Calculated properties

| compound | symmetry | functional | remark | result |
|---|---|---|---|---|
| AlB3N4 | Pmm2 | GFN1-xTB (tight binding) | doubtful: it relaxed to a cell whose proportions differ from the given one's by over 8% | cell volume (Z = 1) 92.16 Å³ |
| Sr5As2S2 | P21/c | r²SCAN+rVV10 | - | cell volume 524.7 Å³; number of atoms in the cell 18 |